First-principles data

Ca6La6ScGa6Al6Hf6SbO48 (P1), (010) surface / r²SCAN (remark: perhaps lowered by a distortion) / surface energy 1.49 J/m²
post-perovskite Al2O3 / HSE / calculated band gap 6.49 eV; vs experimental value: Al2O3 (α, R-3c): band gap = 8.8 eV (300 K)
TbFe2B2 (I4/mmm) / r²SCAN / absorption of a small sphere in water (400 to 700 nm) 16 μm²/μm³ / absorption of a small sphere in water (700 to 1350 nm) 5.5 μm²/μm³
TlCl(110)/Ga2AsP(100) [zincblende (110)] junction / r2SCAN+rVV10 / work of separation 0.70 J/m² / shortest distance across 2.42 Å / interface dipole -1.21 eV